DFT results

According to the study of adsorption in BEEF-vdW (on RPBE's structures), a Cu<sub>4</sub>Ta(231) slab [I4/m] (slab: large) has a spread of the adsorption energy of Cl over BEEF-vdW's ensemble of 0.14 eV, a spread of the adsorption energy of OH over BEEF-vdW's ensemble of 0.16 eV and a spread of the adsorption energy of Cl less that of OH over BEEF-vdW's ensemble of 0.08 eV.